Calculated properties

BaRh5P2 (barium rhodium phosphide) [Immm] | DFT (r2SCAN) (remark: metallic, and in good metals electrons carry most of the heat) | bulk modulus divided by modulus of rigidity 2.34 | longitudinal sound velocity 5.04 km s⁻¹ | transverse acoustic velocity 2.63 km s⁻¹ | Debye sound velocity v_D 2.94 km s⁻¹ | Debye temperature θ_D 345 K | κ_L,min 0.89 W/mK
FeCo2Al8 [Immm] | DFT (r2SCAN) (remark: metallic, and in good metals electrons carry most of the heat) | bulk modulus divided by modulus of rigidity 1.60 | longitudinal sound velocity 7.42 km s⁻¹ | transverse acoustic velocity 4.33 km s⁻¹ | Debye sound velocity v_D 4.80 km s⁻¹ | Debye temperature θ_D 599 K | κ_L,min 1.6 W/mK
Ba2FeAs2O6 [C2/m] | r2SCAN+U | bulk modulus divided by modulus of rigidity 2.71 | longitudinal sound velocity 3.51 km s⁻¹ | transverse acoustic velocity 1.75 km s⁻¹ | Debye sound velocity v_D 1.96 km s⁻¹ | Debye temperature θ_D 222 K | κ_L,min 0.56 W/mK
intermetallic Zr3Mn2Pd [P4/mmm] | DFT (r2SCAN) (remark: metallic, and in good metals electrons carry most of the heat) | bulk modulus divided by modulus of rigidity 2.61 | longitudinal sound velocity 4.48 km s⁻¹ | transverse acoustic velocity 2.26 km s⁻¹ | Debye sound velocity v_D 2.53 km s⁻¹ | Debye temperature θ_D 283 K | κ_L,min 0.71 W/mK
intermetallic Y5MgZn6 [Immm] | DFT (r2SCAN) (remark: metallic, and in good metals electrons carry most of the heat) | bulk modulus divided by modulus of rigidity 1.66 | longitudinal sound velocity 4.53 km s⁻¹ | transverse acoustic velocity 2.62 km s⁻¹ | Debye sound velocity v_D 2.90 km s⁻¹ | Debye temperature θ_D 310 K | κ_L,min 0.70 W/mK